Task: estimate the r2SCAN result for K3CdZn2F9 (space group P-3m1).
Answer: formation energy relative to the convex hull 9 meV per atom, cohesive energy per atom 3.75 eV/atom and density ρ 4.10 g/cm3

Task: estimate the r2SCAN+rVV10 result for Tl2TcI4Br2 (space group C2/m).
Answer: formation energy relative to the convex hull 0.0 meV per atom, cohesive energy per atom 2.82 eV/atom, density ρ 6.32 g/cm3 and formation energy with SOC -0.537 eV/atom

Q: What does r2SCAN give for PbCuSF (space group P4/nmm)?
A: The formation energy relative to the convex hull is 13 meV per atom, the cohesive energy per atom is 3.83 eV/atom, the density ρ is 7.82 g/cm3 and the formation energy with SOC is -1.114 eV/atom.

Task: estimate the r2SCAN result for RaCuP2O7 (space group P-1).
Answer: formation energy relative to the convex hull 0.0 meV per atom, cohesive energy per atom 5.33 eV/atom, density ρ 5.16 g/cm3 and formation energy with SOC -2.418 eV/atom

Task: estimate the r2SCAN result for terbium oxysulfide (Tb2O2S) (space group P-3m1) (remark: 4f levels left out).
Answer: formation energy relative to the convex hull 0.0 meV per atom and density ρ 7.61 g/cm3
Experimentally, it has a density of 7.66 g/cm³ (hexagonal).

Task: estimate the r2SCAN+rVV10 result for C10H12F2O2S (space group P21).
Answer: formation energy relative to the convex hull 221 meV per atom, cohesive energy per atom 4.64 eV/atom and density ρ 1.56 g/cm3

Task: estimate the r2SCAN+rVV10 result for SrUHfS6 (space group P-31c).
Answer: formation energy relative to the convex hull 94 meV per atom, cohesive energy per atom 5.38 eV/atom, density ρ 4.90 g/cm3 and formation energy with SOC -1.725 eV/atom

Q: What does r2SCAN give for GdHPo (space group P-6m2)?
A: The formation energy relative to the convex hull is 0.0 meV per atom, the cohesive energy per atom is 3.95 eV/atom, the density ρ is 9.51 g/cm3 and the formation energy with SOC is -1.043 eV/atom.

Q: What does r2SCAN+rVV10 give for Sr2SiS4 (space group Pnma)?
A: The formation energy relative to the convex hull is 44 meV per atom, the cohesive energy per atom is 4.80 eV/atom and the density ρ is 2.85 g/cm3.
When Sr2SiS4 (monoclinic, P21/m) is measured, the density is 3.23 g/cm³ (X-ray density).

Task: estimate the r2SCAN+U result for CsMn3O6 (space group C2/m).
Answer: formation energy relative to the convex hull 0.0 meV per atom and density ρ 4.21 g/cm3

Task: estimate the r2SCAN+U+rVV10 result for KTlMn2Br6 (space group C2/c).
Answer: formation energy relative to the convex hull 91 meV per atom, density ρ 4.20 g/cm3 and formation energy with SOC -1.254 eV/atom

Q: What does r2SCAN+rVV10 give for scandium sesquiselenide (Sc2Se3) (space group R-3m)?
A: The formation energy relative to the convex hull is 68 meV per atom, the cohesive energy per atom is 5.21 eV/atom and the density ρ is 4.50 g/cm3.
When Sc2Se3 (Fddd) is measured, the cohesive energy is 4.91 eV per atom (heats of formation). When Sc2Se3 (Sc2S3 type, orthorhombic, Fddd) is measured, the density is 4.55 g/cm³ (298 K).

Task: estimate the r2SCAN+U result for CsRb2PuCl5 (space group Immm).
Answer: formation energy relative to the convex hull 34 meV per atom and density ρ 3.54 g/cm3

Q: What does r2SCAN+rVV10 give for K2Sm2PaSe6 (space group C2/m) (remark: 4f levels left out)?
A: The formation energy relative to the convex hull is 17 meV per atom, the density ρ is 5.09 g/cm3, the total magnetic moment μ_tot excluding 4f electrons is 1 μB per formula unit and the formation energy with SOC is -1.907 eV/atom.

Q: What does r2SCAN give for RbSnF3 (space group P21/c)?
A: The formation energy relative to the convex hull is 0.0 meV per atom, the cohesive energy per atom is 4.03 eV/atom, the density ρ is 4.23 g/cm3 and the formation energy with SOC is -2.697 eV/atom.

Task: estimate the r2SCAN+rVV10 result for Pb4I7Br (space group P3m1).
Answer: formation energy relative to the convex hull 6 meV per atom, cohesive energy per atom 2.77 eV/atom, density ρ 6.01 g/cm3 and formation energy with SOC -0.679 eV/atom